{"formula": "tetragonal Ti2Fe", "sg": "I4/mmm", "xc": "DFT (r2SCAN)", "cell volume V [Å³]": 86.58, "number of atoms in the cell": 6}
{"formula": "wurtzite indium antimonide", "xc": "PET-OMAD-S+D3(BJ) (machine-learned potential)", "volume of the unit cell [Å³]": 133.4, "number of formula units Z": 2}
{"formula": "cubic La3Sn", "sg": "Pm-3m", "xc": "DFT-PBE", "conventional cell volume (4 atoms) [Å³]": 128.5, "volume per atom [Å³]": 32.13}
{"formula": "monoclinic Pb2SiSe4", "sg": "P2_1/c", "xc": "GFN1-xTB (tight binding)", "unit cell volume [Å³]": 710.4, "number of atoms in the cell": 28, "volume per atom [Å³]": 25.37}
{"formula": "Al3PAs2", "sg": "P3m1", "xc": "PET-MAD-S 1.6 (machine-learned potential)", "conventional cell volume (Z = 2) [Å³]": 265.2}
{"formula": "tetragonal Ni3CdZn2Al12", "sg": "P4/mmm", "xc": "DFT-PBEsol", "unit cell volume (18 atoms) [Å³]": 296.8}
{"formula": "tetragonal Na3AgO3", "sg": "P4_2/mnm", "xc": "SevenNet-l3i5 (machine-learned potential)", "cell volume (Z = 4) [Å³]": 427.7, "volume per atom [Å³]": 15.28}
{"formula": "SnPbSSe", "sg": "Pm", "xc": "DFT (LDA)", "cell volume (Z = 2) [Å³]": 200.6}
{"formula": "tetragonal NbPdNO", "sg": "P4/nmm", "xc": "DFT (r2SCAN)", "unit cell volume [Å³]": 86.70, "number of formula units Z": 2}
{"formula": "cubic Ca4P2Te", "sg": "Fd-3m", "xc": "r²SCAN+rVV10", "unit cell volume [Å³]": 1855, "number of atoms in the cell": 56}
{"formula": "monoclinic S2As2O9", "sg": "P2_1/c", "xc": "MACE-MPA-0+D3(BJ) (machine-learned potential)", "unit cell volume [Å³]": 756.9, "number of formula units Z": 4, "volume per atom [Å³]": 14.56}
{"formula": "Ni18ThO20", "sg": "P4/nmm", "xc": "r²SCAN+U", "unit-cell volume (78 atoms) [Å³]": 748.8}
{"formula": "trigonal Ba4Pt2HfTiO12", "sg": "P-3m1", "xc": "r²SCAN+rVV10", "unit cell volume (40 atoms) [Å³]": 548.4, "volume per atom [Å³]": 13.71}
{"formula": "Pt5Pd4", "sg": "Immm", "xc": "EAM (force field)", "cell volume (Z = 2) [Å³]": 266.1}
{"formula": "hexagonal CaZn2", "sg": "P6/mmm", "xc": "DFT (LDA)", "cell volume [Å³]": 59.61, "number of atoms in the cell": 3}
{"formula": "SrMg2SnSi", "sg": "I4mm", "xc": "DFT (LDA)", "volume of the conventional unit cell [Å³]": 240.7, "number of atoms in the cell": 10}
{"formula": "monoclinic Be12SiB6", "sg": "Cm", "xc": "DFT (r2SCAN)", "volume of the conventional unit cell (Z = 2) [Å³]": 299.8}
{"formula": "tetragonal WSi2", "sg": "I4/mmm", "xc": "DFT-PBE", "cell volume (Z = 2) [Å³]": 81.99}
{"formula": "monoclinic Ga4S4SeTe", "sg": "C2/m", "xc": "DFT-PBEsol", "unit cell volume [Å³]": 383.2, "number of formula units Z": 2, "volume per atom [Å³]": 19.16}
{"formula": "Au3Ag", "sg": "Pmm2", "xc": "r²SCAN+SOC", "volume of the unit cell (4 atoms) [Å³]": 69.32}
{"formula": "tetragonal Na5AuO2S", "sg": "P4/mmm", "xc": "DFT-PBE", "cell volume V (Z = 1) [Å³]": 180.5, "volume per atom [Å³]": 20.06}
{"formula": "Ti2WCo9", "sg": "R3m", "xc": "DFT (r2SCAN)", "volume of the unit cell (hexagonal axes) [Å³]": 412.9, "number of formula units Z": 3}
{"formula": "triclinic ZnPS3", "sg": "P-1", "xc": "PET-OMat-S+D3(BJ) (machine-learned potential)", "conventional cell volume (Z = 2) [Å³]": 206.1}
{"formula": "tetragonal Ta3NbW2", "sg": "P4/mmm", "xc": "r²SCAN+SOC", "unit-cell volume [Å³]": 103.3, "number of formula units Z": 1}
{"formula": "La2RhIn4Ge2", "sg": "I4/mmm", "xc": "DFT-PBEsol", "unit cell volume (Z = 2) [Å³]": 425.1, "volume per atom [Å³]": 23.61}
{"formula": "tetragonal ThRh2Ge2", "sg": "P4/nmm", "xc": "DFT (r2SCAN)", "unit cell volume [Å³]": 182.0, "number of formula units Z": 2}
{"formula": "monoclinic Co2GeSi", "sg": "P2_1/m", "xc": "PET-OMat-S (machine-learned potential)", "unit cell volume [Å³]": 100.1, "number of atoms in the cell": 8}
{"formula": "orthorhombic GaAlP2", "sg": "Pmc2_1", "xc": "rSCAN", "cell volume [Å³]": 162.7, "number of atoms in the cell": 8}
{"formula": "monoclinic ZnCdTaN3", "sg": "C2/m", "xc": "DFT-PBEsol", "cell volume V (24 atoms) [Å³]": 275.6, "volume per atom [Å³]": 11.48}
{"formula": "Tl2TaNbO6", "sg": "P4/mmm", "xc": "MACE-MPA-0+D3(BJ) (machine-learned potential)", "conventional cell volume [Å³]": 135.5, "number of formula units Z": 1}
{"formula": "Ba4Co", "sg": "Pm-3m", "xc": "HISS", "conventional cell volume (Z = 1) [Å³]": 241.3}
{"formula": "Rb2PdHg2Cl8", "sg": "C2/m", "xc": "mBEEF", "conventional cell volume (26 atoms) [Å³]": 795.9}